At the DFT (PBEsol) level, the (110) surface of TaRuFeAl (space group F-43m) (8.5 Å film) (remark: doubtful) shows a workfunction of 4.70 eV.
According to HSE06 hybrid DFT, Au₃V (110) (space group P4/nmm, no. 129) (4.4 Å thick layer) has a workfunction of 4.77 eV.
At the r2SCAN meta-GGA level, In₂Sc (110) (space group Cmmm, no. 65) shows a workfunction of 4.26 eV.
At the r2SCAN meta-GGA level, the (001) surface of Zr2NbZn (space group P4/mmm) (ending in Zr over Nb) shows a workfunction of 3.21 eV.
According to r2SCAN meta-GGA, CuF₆Sr (10-11) (space group R-3m, no. 166) (half a plane of F termination above F) (remark: The work function lies outside the usual range, so it may be wrong) has a workfunction of 9.73 eV.
According to r²SCAN+rVV10, CZr₃ (01-12) (space group P-3m1, no. 164) has a workfunction of 3.66 eV.
According to r2SCAN meta-GGA, CaIn₄Rh (101) (space group Pmma, no. 51) (Ca termination above In) has a workfunction of 3.46 eV.
According to r2SCAN meta-GGA, AuNbS₂ (0001) (space group P-6m2, no. 187) (Au termination above S) has a workfunction of 5.16 eV.
According to r2SCAN meta-GGA, pentlandite Co₉S₈ (110) has a workfunction of 4.40 eV.
According to r2SCAN meta-GGA, Fe₃Ir (100) (space group P4/mmm, no. 123) (FeIr termination above 2 Fe) has a workfunction of 5.05 eV.
According to HISS, MnPd₄Ti₃ (110) (space group P4/mmm, no. 123) (8.7 Å thick layer) has a workfunction of 4.27 eV.
At the r2SCAN meta-GGA level, the (001) surface of Ba2IrO4 (space group I4/mmm) shows a workfunction of 1.91 eV.
According to r2SCAN meta-GGA, the (001) surface of Zr2NbPd (space group P4/mmm) (ending in Zr over Nb) has a workfunction of 3.27 eV.
According to r2SCAN meta-GGA, Al₅Co₆Si (021) (space group Cmmm, no. 65) (half a plane of Co termination above Al, Co, Al and Co) has a workfunction of 4.31 eV.
At the DFT (PBEsol) level, Cu₃Ni (11-20) (space group P-6m2, no. 187) (5.0 Å thick layer) shows a workfunction of 4.56 eV.
According to r²SCAN+SOC, the (11-20) surface of BaZnGa (space group P63/mmc) (8.7 Å film) has a workfunction of 2.86 eV.
According to r2SCAN meta-GGA, the (0001) surface of YPt2Sn (space group P63/mmc) (ending in Y over Pt) has a workfunction of 2.27 eV.
According to r2SCAN meta-GGA, BaIn₄Ir (101) (space group Pmma, no. 51) (half a plane of In termination above Ba) has a workfunction of 3.32 eV.
At the r2SCAN meta-GGA level, the (100) surface of Sc3As2 (space group Pnma) shows a workfunction of 3.46 eV.
According to r2SCAN meta-GGA, ordered Zr₀.₂₅Ti₀.₇₅ (11-22) (space group P6₃/mmc, no. 194) has a workfunction of 3.31 eV.
At the r2SCAN meta-GGA level, Al₃CoCu (11-20) (space group R3m, no. 160) (8.2 Å thick layer) (remark: doubtful) shows a workfunction of 4.09 eV.
According to r2SCAN meta-GGA, the (100) surface of NiPdTe (space group Pnma) (ending in Te over Ni) has a workfunction of 4.63 eV.
According to r2SCAN meta-GGA, AlTb₂ (102) (space group Pnma, no. 62) has a workfunction of 2.81 eV.
At the r²SCAN+rVV10 level, the (011) surface of ZnSn2Sb2 (space group Imma) shows a workfunction of 4.65 eV.